First-principles data

Formula; Space group; Method; Result
HfRuIn5; P4/mmm, tetragonal; r²SCAN; "unscreened plasma energy of free electrons 4.72 eV; least unscreened plasma energy over polarisations 4.22 eV; lowest plasmon 12.68 eV; sunlight absorbed by an opaque piece 45 %; daylight through a 10 nm film 27 %; width of hyperbolic range 0.00 eV"
MgAg2ZnAl; P3m1, trigonal; r²SCAN; "unscreened plasma energy of free electrons 6.76 eV; least unscreened plasma energy over polarisations 6.70 eV; lowest plasmon 9.82 eV; sunlight absorbed by an opaque piece 35 %; daylight through a 10 nm film 20 %; width of hyperbolic range 0.00 eV"
LaPd9Bi2; P4/mmm; r²SCAN; "unscreened plasma energy of free electrons 3.04 eV; least unscreened plasma energy over polarisations 2.39 eV; lowest plasmon 19.83 eV; plasmonic quality −ε1/ε2 at 633 nm 0.03; sunlight absorbed by an opaque piece 42 %; daylight through a 10 nm film 19 %"
Zn4Ga3; Immm, orthorhombic; r²SCAN; "unscreened plasma energy of free electrons 11.25 eV; least unscreened plasma energy over polarisations 10.92 eV; lowest plasmon 13.33 eV; plasmonic quality −ε1/ε2 at 633 nm 1.7; sunlight absorbed by an opaque piece 10 %; daylight through a 10 nm film 10 %"